Simulation summary

Within r2SCAN, Zr4MnCu (I422) is found to have a cell volume (Z = 2) of 235.6 Å³.
ScTiCu$_4$In$_2$ (P4/mmm, #123) was studied in PET-OMat-S (machine-learned potential), where its cell volume (Z = 1) equals 126.7 Å³.
Cd$_3$SSe$_2$ (P$\bar{3}$m1, #164) was studied in PBEsol, where its cell volume (6 atoms) equals 128.9 Å³.
Within PBE+D3(BJ), Hf3V2Se8Te2 (P3m1) is found to have a cell volume (15 atoms) of 342.4 Å³.
Within PBE, La$_2$CoIn$_5$Ga$_5$ (I$\bar{4}$m2, #119) is found to have a cell volume (26 atoms) of 619.1 Å³.
Within r2SCAN, coloradoite (HgTe) is found to have a cell volume of 284.1 Å³, a number of formula units Z of 4 and a volume per atom of 35.51 Å³.
Within PBEsol, ordered Na$_2$Se$_{0.25}$S$_{0.75}$ (Pm$\bar{3}$m, #221) is found to have a cell volume (12 atoms) of 282.2 Å³.
Within r2SCAN, K$_{16}$Si$_7$O$_{12}$ (P$\bar{4}$3n, #218) is found to have a cell volume of 1375 Å³ and a number of formula units Z of 2.
KBa$_2$O$_6$I (R$\bar{3}$, #148) was studied in PBEsol, where its cell volume (hexagonal axes) equals 482.7 Å³ and its number of formula units Z equals 3.
Within MACE-MPA-0 (a learned potential that was trained on PBE), at its own relaxed structure and not DFT's, ReSi (P213) is found to have a cell volume (8 atoms) of 111.8 Å³.
Within r2SCAN, Ba$_4$Dy$_2$Cu$_6$NiO$_{15}$ (Cmmm, #65) is found to have a cell volume (Z = 2) of 746.5 Å³.
Within HSE06, MgCdSi2As4 (I-4) is found to have a cell volume (16 atoms) of 379.0 Å³.
Within MACE-MPA-0 (machine-learned potential), Mn3Si (Fm-3m) is found to have a cell volume of 174.1 Å³ and a number of formula units Z of 4.
RbAgAlF$_6$ (C2, #5) was studied in HSE06, where its cell volume equals 313.1 Å³ and its number of atoms in the cell equals 18.
MgHg$_6$Se$_6$Te (R3m, #160) was studied in r2SCAN, where its cell volume (hexagonal axes, Z = 3) equals 1262 Å³ and its volume per atom equals 30.04 Å³.
Within MACE-MPA-0 (machine-learned potential), Ga$_2$NAs (Cm, #8) is found to have a cell volume of 414.0 Å³ and a number of formula units Z of 6.
CaGa$_2$O$_4$ (Fd$\bar{3}$m, #227) was studied in vdW-DF-C09, where its cell volume equals 664.7 Å³ and its number of atoms in the cell equals 56.
Within HSE06, cubic perovskite BaSiO$_3$ is found to have a cell volume (Z = 1) of 53.75 Å³.
Within rev-vdW-DF2, InBN$_2$ (C2/m, #12) is found to have a cell volume of 178.9 Å³ and a number of atoms in the cell of 16.
Within PET-MAD-S 1.6 (machine-learned potential), Zn$_5$TeS$_2$Se$_2$ (P1, #1) is found to have a cell volume of 224.5 Å³, a number of formula units Z of 1 and a volume per atom of 22.45 Å³.
YNiGe$_3$ (Cmmm, #65) was studied in LAK, where its cell volume equals 371.5 Å³ and its number of formula units Z equals 4.
Within PET-OMat-S (machine-learned potential), Sr$_2$Au$_4$AgSn$_3$ (P$\bar{4}$m2, #115) is found to have a cell volume of 253.6 Å³ and a number of formula units Z of 1.
SrCa$_3$Ag$_6$Al$_2$ (R3m, #160) was studied in PET-MAD-S 1.6 (machine-learned potential), where its cell volume (hexagonal axes) equals 802.0 Å³ and its number of formula units Z equals 3.
Ti$_3$O$_4$F$_4$ (Pm, #6) was studied in r2SCAN, where its cell volume (11 atoms) equals 146.8 Å³ and its volume per atom equals 13.35 Å³.